First-principles data

Hf3Nb2B6 (Cmmm, no. 65); DFT-r2SCAN; DOS at the Fermi level (SOC included): 0.25 per eV per atom; cohesive energy including spin-orbit coupling: 7.06 eV atom⁻¹
Sc3Sb (Pmmn); DFT-r2SCAN; DOS at the Fermi level (SOC included): 0.60 per eV per atom
MgCoIrAl (F-43m, no. 216); DFT-r2SCAN; DOS at the Fermi level (SOC included): 0.27 per eV per atom; cohesive energy including spin-orbit coupling: 4.55 eV atom⁻¹
Pd2BiSb (P-6m2, no. 187); DFT-r2SCAN; DOS at the Fermi level (SOC included): 0.45 per eV per atom
NpCoGe (P-1); DFT-r2SCAN; DOS at the Fermi level (SOC included): 0.79 per eV per atom
MgAg6Sn2 (P42/mnm, no. 136); DFT-r2SCAN; DOS at the Fermi level (SOC included): 0.28 per eV per atom
MnCu4Au3 (Pmma); DFT-r2SCAN; DOS at the Fermi level (SOC included): 0.29 per eV per atom
LaPt4In (Cmmm, no. 65); DFT-r2SCAN; DOS at the Fermi level (SOC included): 0.31 per eV per atom
Ti3Sb (I4/mcm, no. 140); DFT-r2SCAN; DOS at the Fermi level (SOC included): 0.72 per eV per atom
TiPt6Sb (P4/mmm); DFT-r2SCAN; DOS at the Fermi level (SOC included): 0.66 per eV per atom
NaYbP2S6 (P-1, no. 2); DFT-r2SCAN; DOS at the Fermi level (SOC included): 0.54 per eV per atom
Fe2RhPt (Cmmm, no. 65); DFT-r2SCAN; DOS at the Fermi level (SOC included): 0.55 per eV per atom; cohesive energy including spin-orbit coupling: 5.15 eV atom⁻¹